First-principles data

Task: estimate the r2SCAN result for rhombohedral Mg2InVO6 in No. 146 (remark: signs depend on the cell's orientation).
Answer: electrons' part of the Pockels coefficient (r33) 0.04 pm/V, electrons' part of the Pockels coefficient (r13) 1.43 pm/V, electrons' part of the Pockels coefficient (r51) 1.51 pm/V, electrons' part of the Pockels coefficient (r41) 0.00 pm/V, electrons' part of the Pockels coefficient (r11) 0.01 pm/V and electrons' part of the Pockels coefficient (r22) 0.10 pm/V

Q: What does r2SCAN give for triclinic Ge3(PO4)F3 in No. 1 (remark: signs depend on the cell's orientation)?
A: The electrons' part of the Pockels coefficient (r13) is 0.15 pm/V, the electrons' part of the Pockels coefficient (r31) is 0.34 pm/V, the electrons' part of the Pockels coefficient (r62) is -0.06 pm/V, the electrons' part of the Pockels coefficient (r42) is 0.15 pm/V, the electrons' part of the Pockels coefficient (r11) is 0.36 pm/V and the electrons' part of the Pockels coefficient (r12) is 0.13 pm/V.

Q: What does r2SCAN give for Na2Al2Si3O10·2H2O in Fdd2 (remark: signs depend on the cell's orientation)?
A: The electrons' part of the Pockels coefficient (r13) is 0.14 pm/V, the electrons' part of the Pockels coefficient (r23) is -0.11 pm/V, the electrons' part of the Pockels coefficient (r51) is 0.14 pm/V, the electrons' part of the Pockels coefficient (r42) is -0.11 pm/V and the electrons' part of the Pockels coefficient (r33) is -0.04 pm/V.

Task: estimate the r2SCAN result for tetragonal zinc diarsenide in No. 98 (remark: signs depend on the cell's orientation).
Answer: electrons' part of the Pockels coefficient (r41) 0.00 pm/V

Q: What does r²SCAN and r²SCAN+rVV10 give for SrIn(BF4)F2 in P1 (remark: signs depend on the cell's orientation)?
A: The electrons' part of the Pockels coefficient (r11) is -1.34 pm/V, the electrons' part of the Pockels coefficient (r12) is 1.07 pm/V, the electrons' part of the Pockels coefficient (r61) is 1.08 pm/V, the electrons' part of the Pockels coefficient (r23) is -0.29 pm/V, the electrons' part of the Pockels coefficient (r31) is -0.35 pm/V and the electrons' part of the Pockels coefficient (r13) is 0.26 pm/V.

Task: estimate the r2SCAN result for LaSnSbO6 in P312 (remark: signs depend on the cell's orientation).
Answer: electrons' part of the Pockels coefficient (r22) 0.07 pm/V and electrons' part of the Pockels coefficient (r41) 0.00 pm/V

Task: estimate the r2SCAN result for trigonal ordered Ge0.25Si0.75O2 in No. 154 (remark: signs depend on the cell's orientation).
Answer: electrons' part of the Pockels coefficient (r11) -0.39 pm/V and electrons' part of the Pockels coefficient (r41) 0.00 pm/V

Q: What does r²SCAN and r²SCAN+rVV10 give for tetragonal Zn3BeTe4 in No. 121 (remark: signs depend on the cell's orientation)?
A: The electrons' part of the Pockels coefficient (r63) is 2.48 pm/V and the electrons' part of the Pockels coefficient (r41) is 2.51 pm/V.